Simulation summary

Calculations on BaMnFe$_{3}$O$_{7}$ (C2) with HSE yield a formation energy of -2.02 eV per atom.